Within PET-MAD-S 1.6 (machine-learned potential), hexagonal Ag2BiSn (No. 187) is found to have a unit cell volume (Z = 1) of 94.34 Å³.
orthorhombic NiRuGaAl (No. 47) was studied in DFT-r2SCAN, where its unit cell volume equals 50.44 Å³ and its number of atoms in the cell equals 4.
Within AM05, Sc3GaO6 (R3) is found to have a unit cell volume (hexagonal axes, Z = 3) of 335.0 Å³.
tetragonal K2WOCl5 (No. 107) was studied in DFT-r2SCAN, where its unit cell volume equals 458.4 Å³ and its number of formula units Z equals 2.
Within MACE-MPA-0+D3(BJ) (machine-learned potential), tetragonal ordered Zr0.75Hf0.25O2 (No. 121) is found to have a unit cell volume (24 atoms) of 274.3 Å³ and a volume per atom of 11.43 Å³.
tetragonal Ti4Pt5Al (No. 123) was studied in DFT-PBEsol, where its unit cell volume (Z = 1) equals 147.7 Å³.
orthorhombic Cs5AuSe3 (No. 66) was studied in r²SCAN+rVV10, where its unit cell volume (Z = 4) equals 1625 Å³.
Within DFT-PBEsol, tetragonal La4Y4BiSb3 (No. 107) is found to have a unit cell volume of 729.2 Å³ and a number of atoms in the cell of 24.